DFT results

Cr₃Cu₂Se₈Ti (space group R-3m) by r²SCAN -> ΔHf -0.82 eV atom⁻¹
Hf₂SbZr (space group Cmcm) by r²SCAN -> ΔHf -0.49 eV atom⁻¹
BBi₃Zr₅ (space group P6₃/mcm) by r²SCAN -> ΔHf -0.59 eV atom⁻¹
Bi₂Mg₂Sr (space group C2/m) by r2SCAN+rVV10 -> ΔHf -0.66 eV atom⁻¹
SbScSeTe₂ (space group C2/m) by r2SCAN+D3(BJ) -> ΔHf -0.94 eV atom⁻¹
Tl2Te (space group C2/c) by rev-vdW-DF2 -> ΔHf -0.28 eV atom⁻¹; vs measured: formation enthalpy -19.2 kcal/mol (298 K)
AuCl₃H₂Rb₆ (space group C2/m) by r2SCAN+rVV10 -> ΔHf -1.23 eV atom⁻¹
C₈H₁₂F₆N₃P (space group P-1) by r2SCAN+rVV10 -> ΔHf -0.77 eV atom⁻¹
CCa₂Ge₂Os₂ (space group C2/m) by GGA-PBEsol -> ΔHf -0.41 eV atom⁻¹
BiLiNa₂ (space group P6₃/mmc) by r²SCAN -> ΔHf -0.57 eV atom⁻¹
KMgRhCl6 (space group P312) by r²SCAN -> ΔHf -1.62 eV atom⁻¹
AlPd₄Pt₄ (space group I4/mmm) by r²SCAN -> ΔHf -0.32 eV atom⁻¹